Compound  Space group  Theory  ΔHf [eV atom⁻¹]
MgIn₄S₇  P3̄m1, trigonal  r2SCAN+rVV10  -0.89
BaAg₃Cd₂  P6/mmm, hexagonal  DFT-r2SCAN  -0.22
pseudowollastonite-type barium metagermanate  -  DFT-r2SCAN  -2.50
Ir3CuAl4  P4/mmm  DFT-r2SCAN  -0.83
CoAgRu₆  P2/m, monoclinic  MACE-MPA-0 (machine-learned potential)  0.28
PtPdAgAl  P4mm, tetragonal  PET-OMat-S (machine-learned potential)  -0.63
MgHgPb₂As₄  I4̄, tetragonal  GAM  0.17
SnCd4S2Te3  R3m  DFT-HSE06  -0.49
K₂BaSb₂  R3̄m, rhombohedral  HSE06+D3  -0.75
Rb₈As₂Te  Immm, orthorhombic  r2SCAN+rVV10  -0.63
Zr₂V₄TaMoGe₄  I4mm, tetragonal  DFT-r2SCAN  -0.53
Sr₂P  Pnnm, orthorhombic  DFT-HSE06  -0.90
Al₂GeO₅  Cmcm, orthorhombic  DFT-r2SCAN  -2.70
Ba₂SrZr₃O₉  Cmm2, orthorhombic  SevenNet-l3i5 (machine-learned potential)  -3.22
CoNi₂  P3̄m1, trigonal  BEEF-vdW  0.00
ordered Mg₀.₅Zn₀.₅Y  Fm3̄m, cubic  DFT-r2SCAN  -0.22